Simulation summary

Calculations on kesterite Cu2ZnGeS4 (space group I-4) with DFT-r2SCAN yield an average volume per atom of 18.5 Å^3/atom.
With DFT-r2SCAN, we obtain for AgAsF6 (space group Fm-3m) a calculated VBM–CBM gap of 2.60 eV.